DFT results

With r2SCAN+rVV10, we obtain for MnPaSi2(170) (Cmcm) a work function φ of 4.02 eV.
Calculations on Cu2Sc2Sn(110) (Cmmm) (11.9 Å thick film) with HSE06 hybrid DFT yield a work function φ of 3.32 eV.
With r2SCAN meta-GGA, we obtain for the (010) surface of Ti3TaO8 (P2) (ending in 2 O over Ti) a work function φ of 4.07 eV.
Calculations on the (20-1) surface of monoclinic NiCo2Se4 (C2/m) (ending in Se over Co) with r2SCAN meta-GGA yield a work function φ of 5.25 eV.
With r2SCAN meta-GGA, we obtain for the (111) surface of Rb3Au7 (Cmmm) a work function φ of 3.13 eV.
With r2SCAN meta-GGA, we obtain for the (110) surface of Ir4Si3As (Cmc21) a work function φ of 5.03 eV.
With r2SCAN meta-GGA, we obtain for the (101) surface of Ba2ReO5 (Pnma) (ending in 2 O over Ba) a work function φ of 2.18 eV.
With r2SCAN meta-GGA, we obtain for a (110) thin film of AlCuPdZn (approximately 11 Å thick, with Sn on the outermost Al sites) a work function φ of 4.52 eV.
With TASK, we obtain for Hf2MoSi2Ti(100) (P2_1/m) (13.8 Å thick film) a work function φ of 2.73 eV.
With r2SCAN meta-GGA, we obtain for Al3Ni5(221) (Cmmm) (NiAl-terminated, with Ni3Al beneath) a work function φ of 4.88 eV.
Calculations on the (10-11) surface of Li4Ba (P63/mmc) (ending in Li over Li and 2 Li) with r2SCAN meta-GGA yield a work function φ of 2.66 eV.
With r2SCAN meta-GGA, we obtain for B3Ni4(010) (P2_1/c) (treated as non-magnetic) a work function φ of 5.10 eV.
Calculations on a Sb_Te center in a sheet of Pt3Se5Te (substitution level 1/4) with DFT (PBEsol) (remark: doubtful) yield a work function φ of 5.54 eV.
With r2SCAN meta-GGA, we obtain for B2CoMg2Rh5(100) (P4/mbm) (Mg-terminated, with Rh beneath) a work function φ of 4.18 eV.
With AM05, we obtain for a (100) thin film of Al2InZn2 (about 10 Å thick, orientation given in the ordered crystal's axes, with tin in place of the outermost indium) a work function φ of 4.14 eV.
With r2SCAN meta-GGA, we obtain for AsCuGeZr(001) (P4/nmm) (As-terminated, with Zr beneath) a work function φ of 5.19 eV.
Calculations on Ni2Si4Zr3(110) (C2/m) (10.8 Å thick film) with DFT (PBEsol) yield a work function φ of 3.76 eV.
Calculations on BaP2Pd2Sr(10-10) (P-3m1) (terminated by a half layer of BaSr, with PdP beneath) with r2SCAN meta-GGA yield a work function φ of 2.08 eV.
With r2SCAN meta-GGA, we obtain for Ge3LaRh(001) (I4mm) (Rh-terminated, with 2 Ge beneath) a work function φ of 4.58 eV.
Calculations on Ga2YZn(131) (Cmcm) with r2SCAN meta-GGA yield a work function φ of 4.07 eV.
Calculations on NaCl-type AsSn(110) with r2SCAN meta-GGA yield a work function φ of 4.61 eV.
Calculations on N5TaY4(130) (I4) with r2SCAN meta-GGA yield a work function φ of 1.67 eV.
With r2SCAN meta-GGA, we obtain for BaGa4Sr2(017) (Immm) a work function φ of 2.84 eV.
With r2SCAN meta-GGA, we obtain for BaNiS2(001) (P4/nmm) (S-terminated, with Ba beneath) a work function φ of 3.98 eV.
Calculations on the (212) surface of TaCuGa2 (P4/mmm) with r2SCAN meta-GGA yield a work function φ of 4.44 eV.
With r2SCAN meta-GGA, we obtain for Ta3W(100) (P4/mmm) (TaW-terminated, with 2 Ta beneath) a work function φ of 4.81 eV.
With r2SCAN meta-GGA, we obtain for In3La4Zn(100) (P4/mmm) (terminated by a half layer of La, with ZnIn3 beneath) a work function φ of 2.59 eV.
Calculations on the (010) surface of Mn2CoSn (Imm2) with r2SCAN meta-GGA yield a work function φ of 4.40 eV.
With r2SCAN+U, we obtain for Ni2O7Sc2(100) (Fd-3m) (terminated by a half layer of Ni2Sc2, with O beneath) a work function φ of 6.29 eV.
Calculations on Mg3PbPd2Rh2(111) (P4/mmm) with r2SCAN meta-GGA yield a work function φ of 4.11 eV.
With DFT (PBEsol), we obtain for InSn2Te4(110) (I-42d) (3.7 Å thick film) a work function φ of 5.12 eV.
With DFT (PBEsol), we obtain for TiV5(31-2) (C2/m) a work function φ of 3.84 eV.